Simulation summary

DFT-r2SCAN predicts that KPt₂Se₃ in R3̄m has a density of 7.16 g/cm³, an energy above competing phases of -58 meV/atom and a cohesive energy of 4.05 eV/atom.
DFT-PBEsol gives AgZn₂ in I4/mcm a density of 8.020 g/cm³, a mean distance to the nearest neighbour of 2.596 Å, a lattice constant a of 6.074 Å, a lattice constant c of 5.357 Å and a mean distance from the Zn site to its 15 nearest neighbours of 3.045 Å.
r2SCAN+rVV10 gives RbMnS₂ in C2/c (remark: or more) a hole mass in the heaviest direction of 50 mₑ.
DFT-PBEsol gives delafossite copper gallium oxide in R3̄m (+1% biaxial strain in the (0001) plane) a lowest optical phonon at the zone centre (negative if imaginary) of 131.5 cm⁻¹, a mean lattice thermal conductivity at 300 K of 24.69 W/(m K), a lattice thermal conductivity across the c axis at 300 K of 18.36 W/(m K) and a mean lattice thermal conductivity at 300 K with a single isotope of each element of 25.13 W/(m K).